r2SCAN+rVV10 run on Fm-3m Co2MnAl(110) on Fm-3m Rh(110) finished: work of separation = 4.87 J m⁻², minimum distance across the interface d_min = 2.51 Å, Φ(Co₂MnAl) − Φ(Rh) = 0.48 eV
DFT (r2SCAN) run on Fe₂Eu₂Ge₂C in C2/m finished: electronic density of states at the Fermi level N(E_F) = 0.76 per eV per atom
SevenNet-0 (machine-learned potential) run on Na₂SiTeO₆ in R3 finished: volume = 11.9 Å³/atom
r2SCAN+rVV10 run on Ca₅Sb₃O in I4/mcm finished: electronic density of states at the Fermi level N(E_F) = 0.33 per eV per atom
DFT (PBEsol) run on ZnPd₂V in P4/mmm finished: volume = 13.7 Å³/atom
r2SCAN+U run on MnCo₂Na₂O₆ in C2/m finished: E_hull = 0.0 meV per atom, density = 4.65 g/cm^3
r2SCAN+rVV10 run on SnBa₃TeS₄ in Cmcm finished: minimum Sn–S interatomic distance = 2.35 Å, minimum Ba–S interatomic distance = 3.06 Å, minimum Ba–Te interatomic distance = 3.47 Å
DFT (r2SCAN) run on Sc₈CAs₃Te₄ in R3̄m finished: formation energy = -1.37 eV atom⁻¹
r2SCAN+rVV10 with HSE06 band edges run on cubic CoAl(110)/rhombohedral CaGa₂As₂(112̄0) stack (remark: this method failed a lab check: a barrier's change between two metals on one substrate) finished: n-type Schottky barrier height = 0.656 eV, p-type Schottky barrier height = -0.253 eV
r2SCAN+rVV10 run on Sr2SiTe2S2 in P21/m, at 600 K finished: frequency below which phonons contribute 50% of κ_L = 31 cm-1, frequency below which phonons contribute 90% of κ_L = 137 cm-1
DFT (r2SCAN) run on Zn₃AgHf₈ in P4/mmm finished: PDOS(E_F) of hafnium 5d orbitals per eV per atom of Hf = 0.65, PDOS(E_F) of silver 4d orbitals per eV per atom of Ag = 0.048, PDOS(E_F) of zinc 3d orbitals per eV per atom of Zn = 0.014
DFT (r2SCAN) run on LaNaP₄O₁₂ in P2₁/c finished: C11 = 106 GPa, C12 = 26.8 GPa, C13 = 27.6 GPa, C22 = 90.8 GPa, C23 = 14.2 GPa, C33 = 90.1 GPa
r2SCAN+SOC run on Ca₄P₆N₁₂S in I4̄3m, hole transport finished: thermopower at 900 K for a doping level of 1e+18 cm⁻³ = 830 μV/K, thermopower at 900 K for a doping level of 1e+19 cm⁻³ = 631 μV/K, thermopower at 900 K for a doping level of 1e+20 cm⁻³ = 433 μV/K, thermopower at 900 K for a doping level of 1e+21 cm⁻³ = 235 μV/K
DFT (r2SCAN) run on Sc2VMoC4 in R-3m finished: density = 5.44 g/cm^3, E_compound − E_competing phases = 43 meV per atom, electronic density of states at the Fermi level N(E_F) = 0.28 per eV per atom
DFT-LDA run on Co₂RuV in P4/mmm finished: near-Fermi-level density of states (DOS, window half-width ≈ 0.2 eV) = 0.959 states/eV per atom, mean carrier speed at the Fermi energy = 3.425 10⁵ m/s
DFT (r2SCAN) run on Au₃Cu₂Pd₈ in P2/m finished: Pd 4d orbital occupancy per atom = 9.4, Pd 4d-band center vs. E_F (occupied states) = -2.16 eV, Cu 3d orbital occupancy per atom = 9.7, Cu 3d-band center vs. E_F (occupied states) = -2.13 eV, Au 5d orbital occupancy per atom = 9.7, Au 5d-band center vs. E_F (occupied states) = -3.95 eV
DFT (r2SCAN) run on La2Ir2O in Fd-3m, (100) surface finished: specific surface energy = 1.28 J m⁻²
HISS run on PtRuO₄ in Cmmm (remark: doubtful: the run may have ended in a false, metastable or unconverged electronic or spin state) finished: lowest optical phonon frequency at Γ (imaginary shown as negative) = -886.7 cm-1
r2SCAN+rVV10 run on a-Hf₀.₅Ba₀.₂₄Si₀.₁₈Zr₀.₀₈O₁.₂₄N₀.₃₅ (remark: a learned potential made the glass) finished: harmonic lattice specific heat C_V at 100 K = 0.140 J g⁻¹ K⁻¹, harmonic lattice specific heat C_V at 150 K = 0.198 J g⁻¹ K⁻¹, harmonic lattice specific heat C_V at 200 K = 0.243 J g⁻¹ K⁻¹, harmonic lattice specific heat C_V at 250 K = 0.277 J g⁻¹ K⁻¹, harmonic lattice specific heat C_V at 300 K = 0.303 J g⁻¹ K⁻¹, harmonic lattice specific heat C_V at 400 K = 0.337 J g⁻¹ K⁻¹
r2SCAN with HSE06 band edges run on ScInF4 in C2/c, O on F's site, site 8f at 0.21 0.46 0.69 finished: (0/1-) CTL above the VBM = 1.15 eV, (0/1-) CTL below the CBM = 2.53 eV
DFT (r2SCAN) run on Ir₃Rh₃Co₂ in Immm finished: Co-site V_zz = 3.12 ×10²¹ V/m², asymmetry parameter of the electric field gradient at Co = 0.01, unsigned quadrupole coupling constant (QCC) of Co = 31.6 MHz, highest nuclear quadrupole resonance frequency of cobalt = 6.78 MHz
DFT (r2SCAN) run on Sr3Ag2Ga9 in Immm finished: reflectivity (450 nm) = 63 %, reflectivity (550 nm) = 62 %, reflectivity (633 nm) = 61 %, reflectivity (650 nm) = 61 %
HSE06+SOC run on Al₁₀Si₂O₁₉ in Pm, hole transport (remark: The holes are so heavy that they may hop rather than move in bands, which the calculation assumes) finished: thermopower at 300 K for a doping level of 1e+18 cm⁻³ = 774 μV/K, thermopower at 300 K for a doping level of 1e+19 cm⁻³ = 576 μV/K, thermopower at 300 K for a doping level of 1e+20 cm⁻³ = 377 μV/K, thermopower at 300 K for a doping level of 1e+21 cm⁻³ = 169 μV/K
r2SCAN+rVV10 run on BeLiRbTe₂ in I4̄m2 finished: formation energy = -0.91 eV atom⁻¹
hybrid DFT (HSE06) run on Cd₅TeS₄(1110) surface in I4̄m2, outermost layer Cd₅TeS₄, subsurface Cd₅TeS₄, from the bulk band edges finished: E_vac − E_VBM = 5.91 eV
DFT (r2SCAN) run on In₅AgZr₆ in Cmmm finished: electronic density of states at the Fermi level N(E_F) = 0.71 per eV per atom
DFT (r2SCAN) run on Sn₄RhLi in I4/mcm finished: width of the hyperbolic frequency range = 0.00 eV, mean imaginary dielectric constant ε₂ due to interband transitions at wavelengths of 800 to 2500 nm = 41
r2SCAN with HSE06 band edges run on LaSi2 on CdZnTe2(110) (remark: this method failed a lab check: a barrier's change between two contacts on one III–V crystal; this method failed a lab check: a barrier's change between two nitrides or other such compounds on Si or Ge) finished: n-type Schottky barrier height = 0.42 eV, p-type Schottky barrier height = 1.06 eV
r2SCAN+rVV10 run on C₂H₆MnO₆P₂ in P1̄, 300 K finished: median free path ℓ of the phonons that carry heat = 21 nm, median velocity of the phonons responsible for heat conduction = 2.9 km s⁻¹, thermal-conductivity-weighted median phonon lifetime = 5.3 ps
r2SCAN+rVV10 run on hexagonal CuAlO₂(101̄0) with a cubic Ag(111) overlayer, fit 3 finished: minimum distance across the interface d_min = 2.46 Å, interface dipole potential step ΔV = 0.582 eV
DD-RSH-CAM run on HgMg₄S₅ in R3m, Hg(S) defect, position 3a, x/a = 0, y/b = 0, z/c = 0.95 (remark: further charges may be stable) finished: (2+/0) CTL above the VBM = 1.95 eV, (2+/0) CTL below the CBM = 1.21 eV, (0/2-) CTL above the VBM = 2.98 eV, (0/2-) CTL below the CBM = 0.18 eV
DFT (r2SCAN) run on AgRuV₂ in P4/nmm finished: volume = 14.3 Å³/atom